Formula & Symmetry & Method & Result \\
\hline
Rb$_{3}$PaNp$_{3}$S$_{8}$ & R$\bar{3}$m & r2SCAN+rVV10 & mean Bader basin volume (Rb) 28.5 Å³; mean Bader basin volume (Pa) 20.4 Å³; mean Bader basin volume (Np) 21.4 Å³; mean Bader basin volume (S) 33.4 Å³ \\
RbMgBrCl$_{2}$ & P4/mmm & r2SCAN+rVV10 & mean Bader basin volume (Rb) 27.4 Å³; mean Bader basin volume (Mg) 5.6 Å³; mean Bader basin volume (Br) 35.9 Å³; mean Bader basin volume (Cl) 31.2 Å³ \\
Au$_{4}$Sb & I4/m & r2SCAN & mean Bader basin volume (Au) 19.0 Å³; mean Bader basin volume (Sb) 19.0 Å³ \\
Ba$_{4}$Au$_{3}$S & Pm & r2SCAN & mean Bader basin volume (Ba) 29.8 Å³; mean Bader basin volume (Au) 39.2 Å³; mean Bader basin volume (S) 37.2 Å³ \\
VCu$_{5}$Al$_{2}$ & P4/mmm & r2SCAN & mean Bader basin volume (V) 10.8 Å³; mean Bader basin volume (Cu) 14.8 Å³; mean Bader basin volume (Al) 8.0 Å³ \\
NiCu$_{5}$ & Cm & r2SCAN & mean Bader basin volume (Ni) 11.4 Å³; mean Bader basin volume (Cu) 11.2 Å³ \\
TlCe$_{4}$S$_{8}$ & C2/m & r2SCAN+rVV10 & mean Bader basin volume (Tl) 32.0 Å³; mean Bader basin volume (Ce) 19.3 Å³; mean Bader basin volume (S) 34.2 Å³ \\
CsV(SO$_{4}$)$_{2}$ & P$\bar{3}$ & r2SCAN+U & mean Bader basin volume (Cs) 36.1 Å³; mean Bader basin volume (V) 8.0 Å³; mean Bader basin volume (S) 3.5 Å³; mean Bader basin volume (O) 15.6 Å³ \\